Simulation summary

Pb2ZnO2Cl2 in C2/m | rVV10 | volume of the unit cell 289.0 Å³ | number of atoms in the cell 14 | volume per atom 20.64 Å³
O$_6$Pb$_2$SrTe in Fm-3m, No. 225 | PBE | conventional cell volume (Z = 4) 629.9 Å³
LiMnFeO3 in C2221 | HSE06 | volume of the unit cell 281.8 Å³ | number of atoms in the cell 24 | volume per atom 11.74 Å³
InTeSe in P21/c | r²SCAN+rVV10 | volume of the unit cell 367.9 Å³ | number of atoms in the cell 12
Ca7Mg24CrO32 in C2/m | r²SCAN0 | unit cell volume (128 atoms) 1303 Å³
PbCl2-type thorium disulphide in Pnma, No. 62 | PBEsol | volume of the unit cell 259.9 Å³ | number of atoms in the cell 12 | volume per atom 21.66 Å³
germanium in Cmmm, No. 65 | HSE06 | cell volume (2 atoms) 37.36 Å³
C$_2$Ge$_2$Si$_3$Sn in P3m1, No. 156 | r2SCAN | volume of the unit cell 136.0 Å³ | number of formula units Z 1
HfCoIn in Cmcm | r2SCAN | unit cell volume (Z = 4) 219.2 Å³
HfLa$_2$O$_5$ in Pnma, No. 62 | r2SCAN | unit cell volume (Z = 4) 524.5 Å³
ordered Hf$_{0.5}$Zr$_{13.5}$Te$_{13}$ in Amm2, No. 38 | r2SCAN | conventional cell volume (108 atoms) 2625 Å³
Pb3MgTeSSe2 in C2/m | MACE-MPA-0 (machine-learned potential) | volume of the unit cell (32 atoms) 915.1 Å³
CuLaO$_6$SrTe in F-43m, No. 216 | r2SCAN | conventional cell volume (40 atoms) 515.6 Å³
BeNd$_2$Sb$_4$ in P-4m2, No. 115 | r²SCAN+rVV10 | conventional cell volume 182.0 Å³ | number of formula units Z 1 | volume per atom 26.00 Å³
niobium(III) nitride in I4$_1$md, No. 109 | r2SCAN | cell volume 86.96 Å³ | number of formula units Z 4
NbO$_2$Rb in Pma2, No. 28 | r²SCAN+rVV10 | unit-cell volume 350.1 Å³ | number of atoms in the cell 16 | volume per atom 21.88 Å³